DFT results

Compound & Space group & Functional & Hole mass (harmonic mean over directions) [m_e] & Elastic constant C11 [GPa] & Elastic constant C12 [GPa] & Elastic constant C13 [GPa] & Elastic constant C33 [GPa] \\
\hline
LiIBr₂ & P6₃/mmc & BEEF-vdW & 1.324 & 20.36 & 8.32 & 9.10 & 80.58 \\